Simulation summary

monoclinic Sr4AuBi2Sb2 [#12] by r2SCAN+rVV10 -> volume of the conventional unit cell (Z = 2) 626.8 Å³
orthorhombic Pd2Pt4Ge3 [#38] by PET-OMat-S (machine-learned potential) -> unit cell volume 283.8 Å³, number of atoms in the cell 18, volume per atom 15.77 Å³
cubic MnZn2 [#227] by DFT-r2SCAN -> unit-cell volume 345.8 Å³, number of atoms in the cell 24
monoclinic La2Y2LuP5 [#12] by MACE-MPA-0 (machine-learned potential) -> conventional cell volume (20 atoms) 488.3 Å³, volume per atom 24.42 Å³
monoclinic CaAl2TaS6 [#10] by DFT-r2SCAN -> cell volume V (Z = 2) 424.8 Å³, volume per atom 21.24 Å³
rhombohedral Na2Mg(CO3)2 [#148] by HSE06+D3 -> unit-cell volume (hexagonal axes) 334.6 Å³, number of atoms in the cell 33
triclinic Ag2HgBr2I2 [#1] by r2SCAN+SOC -> unit cell volume 245.2 Å³, number of atoms in the cell 7, volume per atom 35.04 Å³
hexagonal HfNiAl [#189] by r2SCAN+rVV10 -> unit cell volume (Z = 3) 137.8 Å³
rhombohedral KTmSe2 [#166] by DFT-PBEsol -> cell volume (hexagonal axes) 335.0 Å³, number of formula units Z 3, volume per atom 27.92 Å³
orthorhombic HfSiCSn [#25] by rev-vdW-DF2 -> cell volume (Z = 1) 73.02 Å³
NiZnAl2 [Pnma] by DFT-r2SCAN -> cell volume (Z = 4) 227.0 Å³, volume per atom 14.19 Å³
monoclinic Cs2BaZn2Se3S [#8] by DFT-HSE06 -> conventional cell volume (Z = 2) 601.8 Å³
monoclinic TaNbPt2Au8 [#12] by DFT-HSE06 -> unit cell volume 408.1 Å³, number of formula units Z 2
hexagonal TaMn2 [#194] by DFT-PBEsol -> unit cell volume (12 atoms) 152.5 Å³, volume per atom 12.71 Å³
vacancy-ordered double perovskite cesium tellurium chloride [#225] by DFT (LDA) -> volume of the unit cell (36 atoms) 983.0 Å³, volume per atom 27.30 Å³
tetragonal GaIn4N5 [#119] by vdW-DF -> conventional cell volume (20 atoms) 322.3 Å³
monoclinic Cs2SrZn2Se2S2 [#12] by DFT-r2SCAN -> volume of the unit cell (Z = 2) 536.4 Å³
TaNb2Si2 [P4/mbm] by r2SCAN+D3(BJ)-ATM -> volume of the unit cell (10 atoms) 156.3 Å³
monoclinic MnHfN2 [#13] by DFT-r2SCAN -> unit cell volume 91.84 Å³, number of formula units Z 2
trigonal CoAu3In4 [#164] by PET-OMat-S (machine-learned potential) -> unit cell volume (8 atoms) 174.9 Å³, volume per atom 21.87 Å³
orthorhombic HfMoW2Si4 [#47] by PET-OMat-S (machine-learned potential) -> unit cell volume (8 atoms) 122.4 Å³
triclinic LaBi2ScO6 [#2] by r2SCAN+rVV10 -> volume of the conventional unit cell (40 atoms) 628.8 Å³
monoclinic Sr2CrNpS6 [#14] by DFT-r2SCAN -> unit cell volume 458.6 Å³, number of atoms in the cell 20, volume per atom 22.93 Å³
orthorhombic CuTaS3 [#62] by r2SCAN+rVV10 -> unit cell volume 388.6 Å³, number of formula units Z 4
trigonal MgZn2N2 [#164] by DFT-HSE06 -> unit cell volume 54.60 Å³, number of formula units Z 1
orthorhombic Pd2Pt6Si [#71] by DFT-r2SCAN -> cell volume 267.8 Å³, number of formula units Z 2
cubic Ti3Ge [#221] by r2SCAN+SOC -> unit cell volume 63.82 Å³, number of atoms in the cell 4
monoclinic titanium tritelluride [#11] by optB86b-vdW -> cell volume (Z = 2) 214.8 Å³, volume per atom 26.85 Å³
monoclinic AcThB2C2 [#10] by DFT-r2SCAN -> volume of the unit cell 202.0 Å³, number of atoms in the cell 12, volume per atom 16.83 Å³
triclinic PbTi8O3(CO3)15 [#1] by r2SCANh -> conventional cell volume 870.5 Å³, number of atoms in the cell 72, volume per atom 12.09 Å³
trigonal InGaPAs [#156] by GFN1-xTB (tight binding) -> unit cell volume 97.56 Å³, number of atoms in the cell 4
cubic InRuF4 [#215] by MACE-MPA-0 (machine-learned potential) -> cell volume V (6 atoms) 119.3 Å³, volume per atom 19.88 Å³